Simulation summary

Within HSE06 hybrid DFT, a Sn_Al center in melt-quenched amorphous LaAlO₃ (mean value for the sites sampled) (remark: this method failed its lab check; a learned potential made the glass) is found to have a charge-state transition level (1+/0) referenced to the VBM of 3.42 eV, a charge-state transition level (1+/0) under the CBM of 1.85 eV, a charge-state transition level (0/1−) referenced to the VBM of 2.55 eV, a charge-state transition level (0/1−) under the CBM of 2.72 eV, a charge-state transition level (1+/1−) referenced to the VBM of 2.98 eV and a charge-state transition level (1+/1−) under the CBM of 2.28 eV.
Within r2SCAN meta-GGA, AlIO₆Sr [P3̄1c] (T = 600 K) is found to have a frequency at 50% cumulative lattice thermal conductivity of 76 cm-1 and a frequency at 90% cumulative lattice thermal conductivity of 213 cm-1.
Within DFT (PBEsol), NaCa2AlS4 [I-42m] is found to have a lowest Γ-point phonon frequency excluding acoustic modes (imaginary reported as negative) of 82.99 cm-1, a mean high-frequency relative permittivity of 4.213, a n_avg (long-wavelength limit, mean over directions) of 2.053 and a birefringence (ne − no) of -0.039.
BaMg₆Sr [Amm2] was studied in r2SCAN meta-GGA, where its principal EFG component Vzz at the Ba site equals 0.68 ×10²¹ V/m², its asymmetry parameter of the electric field gradient at Ba equals 0.98, its Ba quadrupolar coupling magnitude equals 3.85 MHz, its highest Ba NQR frequency equals 2.21 MHz, its principal EFG component Vzz at the Sr site equals -1.83 ×10²¹ V/m² and its asymmetry parameter of the electric field gradient at Sr equals 0.62.